Calculated properties

compound; space group; method; result
Rb₂Pb₂S₃; No. 199; PBE; "unit-cell volume 1093 Å³; number of atoms in the cell 28"
Ge₂Pb₅C; No. 25; LDA; "unit-cell volume 200.5 Å³; number of atoms in the cell 8; volume per atom 25.07 Å³"
Ho₂NiPt₇; No. 6; r2SCAN; unit-cell volume (Z = 1) 167.3 Å³
Ca₃MgCu₂; No. 123; r2SCAN+D3(BJ); "unit-cell volume 145.9 Å³; number of atoms in the cell 6"
Pt₆B; No. 15; r2SCAN; unit-cell volume (28 atoms) 402.4 Å³
Hf₂TiSnS₄Se₄; No. 12; HSE06+D3(BJ); "unit-cell volume 522.3 Å³; number of atoms in the cell 24"
ScTi3N4; Cmmm; r2SCAN; unit-cell volume (16 atoms) 158.1 Å³
Ca₃SeC₃; No. 187; SevenNet-l3i5 (machine-learned potential); "unit-cell volume 134.7 Å³; number of atoms in the cell 7"